Simulation summary

Within r²SCAN+rVV10, ZrV2SeS5 [Cm, No. 8] is found to have a mean V-site bond distance (CN = 6) of 2.411 angstrom.